Crystal; Space group; System; Functional; Result
NH4FeCl3; P1; -; r²SCAN+U+rVV10; "number of 2p electrons per nitrogen atom in filled states 4.2; centre of gravity of the occupied N 2p states with respect to the top of the valence band -8.83 eV; number of 1s electrons per hydrogen atom in filled states 0.4; centre of gravity of the occupied H 1s states with respect to the top of the valence band -8.83 eV; number of 3d electrons per iron atom in filled states 6.2; centre of gravity of the occupied Fe 3d states with respect to the top of the valence band -3.81 eV"
W3TeO12; P1; -; DFT (r2SCAN); incompressibility 64 GPa
Rb2SiAsP; Ima2; -; hybrid DFT (HSE06); "D_calc 3.227 g/cm^3; mean distance to the closest neighbouring atom 2.764 angstrom; lattice parameter a 6.275 angstrom; cell parameter along the b axis 13.72 angstrom; unit-cell edge length c 7.290 angstrom; average of the 10 shortest interatomic distances from the Rb site 3.643 angstrom"
PdRhF6; P2_1/c; -; DFT (r2SCAN); E_f -1.62 eV/atom
Ge2S5; P-1; -; r²SCAN+rVV10; "number of 4s electrons per germanium atom in filled states 1.2; centre of gravity of the occupied Ge 4s states with respect to the top of the valence band -9.91 eV; number of 4p electrons per germanium atom in filled states 2.2; number of 3p electrons per sulfur atom in filled states 4.4; centre of gravity of the occupied S 3p states with respect to the top of the valence band -2.63 eV"
LaZrN2; Fd-3m; -; DFT (r2SCAN); difference in reflectivity between polarization directions at a wavelength of 555 nm 0 points
BaSrCu; I4mm; -; PET-MAD-S 1.6 (machine-learned potential); lowest optical phonon frequency at Γ (imaginary shown as negative) 46.98 cm^-1
PdPt6Cu5; P2/m; -; DFT (r2SCAN); density of states at the Fermi energy 0.86 per eV per atom
RbAsCl6; F-43m; -; r²SCAN+rVV10; centre of gravity of the occupied Cl 3p states with respect to the top of the valence band -1.62 eV
LaIrSb2; Cmmm; -; r²SCAN+rVV10; Fermi-level DOS including spin-orbit effects 0.12 per eV per atom
LaYAl2O6; Imm2; -; DFT (r2SCAN); "D_calc 5.94 g/cm^3; cohesive energy 6.83 eV/atom"
ordered Mg0.25Cd0.75Te; I-42m; antisite Te on the Cd sublattice, 4d site at (0, 0.5, 0.25); r²SCAN+rVV10 with HSE06 band edges; "(2+/+) thermodynamic transition level above the valence band edge 0.21 eV; (2+/+) thermodynamic transition level below the conduction band edge 1.80 eV; (+/0) thermodynamic transition level above the valence band edge 0.58 eV; (+/0) thermodynamic transition level below the conduction band edge 1.43 eV; (0/-) thermodynamic transition level above the valence band edge 1.47 eV; (0/-) thermodynamic transition level below the conduction band edge 0.55 eV"